Simulation summary

According to PET-MAD-S 1.6 (machine-learned potential), Be3ZnTe3S (R3m) has an elastic Debye temperature of 336.0 K.
According to r2SCAN, ZrTiGe2O8 (Immm) has an elastic Debye temperature of 713.6 K.
At the PBEsol level, As2 Ca4 H1 I1 (R-3m, no. 166) shows an elastic Debye temperature of 246.5 K.
At the PBEsol level, Nb1 Pd2 Ta1 (Pmma, no. 51) (1 + 1 superlattice) shows an elastic Debye temperature of 273.5 K.
At the HSE06 level, NbVPt2 (P4/mmm) shows an elastic Debye temperature of 416.5 K.
According to PBEsol, Ni1 Rh2 Ta1 (P4/mmm, no. 123) has an elastic Debye temperature of 440.2 K.
According to PBEsol, In1 La1 O3 (P2_1/m, no. 11) has an elastic Debye temperature of 337.9 K.
According to HSE06, CsRb2ReO4 (I-4) has an elastic Debye temperature of 175.1 K.